Calculated properties

| Formula | Space group | Theory | Result |
|---|---|---|---|
| Na3SF | Pm-3m, no. 221 | an optimally tuned hybrid (PBE-based) | computed excess of the least direct gap over the band gap, by the optimally tuned hybrid 0.16 eV; tuned share of exact exchange at short range 41.7 %; spread of the Wannier function that it's tuned on 2.16 Å² |
| SnIBr | Pnma, no. 62 | an optimally tuned hybrid (PBE-based, with a spin-orbit correction) | computed excess of the least direct gap over the band gap, by the optimally tuned hybrid 0.04 eV |
| V5Tl3O14 | P31m, no. 157 | an optimally tuned hybrid (PBE-based, with a spin-orbit correction) | computed excess of the least direct gap over the band gap, by the optimally tuned hybrid 0.02 eV |
| Ruddlesden-Popper SnBa2O4 | I4/mmm, no. 139 | an optimally tuned hybrid (PBE-based, with a spin-orbit correction) | computed excess of the least direct gap over the band gap, by the optimally tuned hybrid 0.32 eV |